Calculated properties

BaMgGe (P4/nmm) by r2SCAN → volume of the conventional unit cell 172.4 Å³, number of atoms in the cell 6
TeO2 (C2) by optB88-vdW → volume of the conventional unit cell (12 atoms) 185.1 Å³